First-principles data

GGA-PBEsol predicts that orthorhombic AuAg3La (Imm2) has a density of states within about 0.4 eV of the Fermi level of 0.423 states/eV per atom and a highest zone-centre vibration of the computed cell of 201.6 cm⁻¹.
WC gives tetragonal Nb2Ta (P4/mmm) a density of states within about 0.4 eV of the Fermi level of 1.413 states/eV per atom.
SOGGA predicts that Ti2MgZnGa2 (P-6m2) (1 + 1 superlattice) has a density of states within about 0.4 eV of the Fermi level of 0.556 states/eV per atom.
HSE predicts that substitutional Ga on the Al site (site 1 of 2) in hexagonal Al3Mg2B10 (P6/mmm) (8.33% Ga-doped) has a density of states within about 0.4 eV of the Fermi level of 0.082 states/eV per atom.
HSE12s gives a neutral Mg-on-In antisite defect in trigonal In3Pt2RhMg3 (P31m) (54-atom host supercell) a density of states within about 0.4 eV of the Fermi level of 0.349 states/eV per atom.
r²SCAN predicts that Ga4As3Bi (Amm2) (Pm order) has a density of states within about 0.4 eV of the Fermi level of 0.035 states/eV per atom and an energy relative to the Amm2 order of 0.000 meV/atom.
TM gives trigonal Ga2Hf6N (P-3m1) a density of states within about 0.4 eV of the Fermi level of 0.788 states/eV per atom.
r2SCAN+SOC predicts that Rh2ZnSn4 (R-3m) has a density of states within about 0.4 eV of the Fermi level of 0.408 states/eV per atom.
DFT-LDA gives substitutional In on the Sn site (site 6 of 7) in orthorhombic Sn7Ge2Si5 (Imm2) (sublattice concentration 1/14) a density of states within about 0.4 eV of the Fermi level of 0.140 states/eV per atom.
AM05 gives cubic AuAgTi6 (Pm-3) (SL with (m, n) = (1, 1)) a density of states within about 0.4 eV of the Fermi level of 1.195 states/eV per atom.
r²SCAN gives a neutral Au-on-Rh antisite defect in rhombohedral AuPd2RhMg4 (R-3m) (32-atom host supercell) a density of states within about 0.4 eV of the Fermi level of 0.346 states/eV per atom.
PBEsol+U+SOC gives substitutional Mn on the Cu site (6-fold site) in cubic Cu5Gd (F-43m) (sublattice concentration 1/20) a density of states within about 0.4 eV of the Fermi level of 0.464 states/eV per atom, a net spin moment of the cell of 32.09 μB, a largest spin moment on one atom of 6.881 μB and a largest orbital moment on one atom, in size of 0.003 μB.
r2SCAN+rVV10 gives tetragonal SnIn2Ti5 (I4/mmm) a density of states within about 0.4 eV of the Fermi level of 0.950 states/eV per atom.
r2SCAN-L predicts that trigonal Al9CuRu2 (P-3m1) has a density of states within about 0.4 eV of the Fermi level of 0.348 states/eV per atom.
HSEsol predicts that HfTiPd6 (P4/mmm) (1 + 1 superlattice) has a density of states within about 0.4 eV of the Fermi level of 0.437 states/eV per atom.
SOGGA11 predicts that rhombohedral Cu2Rh6Ca3Ba (R3m) (uniaxially strained by -2.4% along [0001]) has a density of states within about 0.4 eV of the Fermi level of 0.940 states/eV per atom.
r²SCAN predicts that tetragonal Sn2NiCu2Ag3 (P-4m2) has a density of states within about 0.4 eV of the Fermi level of 0.331 states/eV per atom.
vdW-DF2 predicts that neutral H at an interstitial site in trigonal SnZrS2Te2 (P-3m1) (24-atom host supercell) has a density of states within about 0.4 eV of the Fermi level of 0.506 states/eV per atom.
HSE gives trigonal ZnPt9La3B2 (P-3m1) a density of states within about 0.4 eV of the Fermi level of 0.163 states/eV per atom.
r²SCAN gives monoclinic Fe2S3N (Pm) a density of states within about 0.4 eV of the Fermi level of 0.193 states/eV per atom, a spin polarisation near the Fermi level of -11.35 % and a largest spin moment on one atom of 1.119 μB.
r²SCAN gives tetragonal ZnAgAu2 (P4/mmm) a density of states within about 0.4 eV of the Fermi level of 0.265 states/eV per atom.
HISS gives substitutional Cd on the Sn site in tetragonal SnPd5Ge (P4/mmm) (sublattice concentration 1/4) a density of states within about 0.4 eV of the Fermi level of 0.165 states/eV per atom.
rev-vdW-DF2 predicts that monoclinic CuSn2O3 (P21/m) has a density of states within about 0.4 eV of the Fermi level of 0.240 states/eV per atom, a spin polarisation near the Fermi level of 7.55 % and a largest spin moment on one atom of 0.128 μB.
v2-sregTM gives Be substituting for Si in YSi2 (P6/mmm) (1 in 16) a density of states within about 0.4 eV of the Fermi level of 0.502 states/eV per atom.